HfZr4O (space group C2/c); r2SCAN; permittivity at 633 nm (ε1): 3.1; permittivity at 633 nm (ε2): 25
AuPuI6 (space group P-1); r2SCAN+rVV10; sizes of spin moments (with spin-orbit coupling, Pu): 4.81 μB
Ti4Ta9V5Ge6C12 (space group P3m1); r2SCAN; density: 9.94 g/cm³; energy above competing phases: 15 meV/atom; cohesive energy: 7.02 eV/atom; states at Fermi level: 0.37 per eV per atom
amorphous C84H16 at 2.822 g/cm³; r2SCAN+rVV10 (remark: a learned potential made the glass; the glass is under strong stress); pressure: 14.5 GPa
Li2SrCaBi2 (space group P-3m1); HSE06; calculated band gap: 0.8 eV
W2S3Se (space group Imm2), V(Se)^{×} defect, 24-atom supercell; rVV10; calculated widest gap near the Fermi level: 0.553 eV; calculated gap between filled and empty levels: 0.553 eV
η-Mn3N2 (space group I4/mmm), spins ferromagnetic; OFR2; net moment: 1.9 μB/atom
ScZnIn2 (space group P4/mmm), V(In)^{×} defect, 32-atom supercell; GAM; density of states within about 0.4 eV of the Fermi level: 0.464 states/eV per atom
Ag2CdSiS4 (space group Pmn2_1); HSE06; volume: 23 Å³/atom
Tl2GeCl2F4 (space group C2/m); r2SCAN+rVV10; hole mass (along b): 0.61 m_e; hole mass (at 20° from c): 5.2 m_e; hole mass (at 20° from the normal to the bc plane): 6.1 m_e
C12H24Cl2CuMn2N4O8 (space group P-1); r2SCAN+rVV10; magnetisation: 0.023 T
BaCo2F6 (space group P-31m), +2.4% axial strain in the [11-20] direction; MACE-MPA-0 (machine-learned potential); lowest optical phonon at the zone centre (negative if imaginary): 79.69 cm⁻¹
Zr3Co2PdAl3 (space group P31m), Pd(Al)^{×} defect, 27-atom supercell; r2SCAN; mean outward shift of the defect site's first shell of neighbours: 0.024 Å; largest shift of a host atom: 0.194 Å
Sr2Rh2Co (space group Immm); PBEsol; energy of formation: 0.0 eV/atom
Ti6Rh7Al16 (space group Fm-3m); r2SCAN; magnetisation: 0.019 T; spin polarisation at Fermi level: -8 %
CsIn5S8 (space group C2/m); r2SCAN; calculated band gap: 1.9 eV
NiPt4Zn3 (space group I4/mmm); r2SCAN; resistivity times mean free path along worst axis: 19.6 ×10⁻¹⁶ Ω m²
Rb3Sr2NpO6 (space group C2/m), at 300 kelvin; r2SCAN; isochoric heat capacity: 1.98 MJ/(m³ K)
SrCaSiO4 (space group P2_1/m); r2SCAN; field gradient Vzz (Sr): -6.42 ×10²¹ V/m²; field gradient's asymmetry (Sr): 0.54; quadrupole coupling size (Sr): 47.4 MHz; highest NQR line (Sr): 7.70 MHz; field gradient Vzz (Ca): -2.69 ×10²¹ V/m²; field gradient's asymmetry (Ca): 0.54
Ba2Pd6GeB (space group R-3m); r2SCAN; plasma frequency: 2.84 eV; rms Fermi velocity: 3.48 ×10⁵ m/s; resistivity times mean free path: 24.2 ×10⁻¹⁶ Ω m²; lowest plasma frequency: 2.58 eV; highest plasma frequency: 2.95 eV; resistivity times mean free path along best axis: 22.4 ×10⁻¹⁶ Ω m²
Er5Ni3Al3Ge4 (space group Pmmn); r2SCAN (remark: metallic, and in good metals electrons carry most of the heat); bulk over shear modulus: 1.48; longitudinal sound speed: 4.94 km/s; transverse sound speed: 2.95 km/s; mean sound speed: 3.26 km/s; Debye temperature: 371 K; minimum lattice thermal conductivity: 0.88 W/(m K)
Ba3AsN (space group C2/m); r2SCAN+SOC; undoped Seebeck coefficient (best conducting, 600 K): 558 μV/K; undoped Seebeck coefficient (best conducting, 900 K): -380 μV/K; undoped Seebeck coefficient (second, 600 K): -491 μV/K; undoped Seebeck coefficient (second, 900 K): 183 μV/K; undoped Seebeck coefficient (third, 900 K): -108 μV/K
Cs2Ag3Br5 (space group C2/m); r2SCAN+rVV10; energy above hull: 8 meV/atom; cohesive energy: 2.93 eV/atom; density: 5.20 g/cm³
RuB (space group P-6m2), at 600 K; r2SCAN; median free path (heat carriers): 30 nm; median speed (heat carriers): 3.5 km/s; median lifetime (heat carriers): 8.3 ps